Calculated properties

According to r2SCAN shifted to the HSE06 gap, Ca₂ZnRhO₆ (space group P2₁/c, #14) has a calculated onset above band gap of 0.20 eV, an onset of direct absorption at 10 per μm of 1.57 eV, a direct absorption at 589 nm of 55 per μm and an efficiency of an ideal solar cell 0.5 μm thick by direct absorption of 27.6 %.